According to an independent-particle absorption spectrum (r²SCAN+U), CuZnW2O8 [P-1] has a maximum theoretical power conversion efficiency (PCE) of a solar absorber layer 100 nm thick of 8.7 %.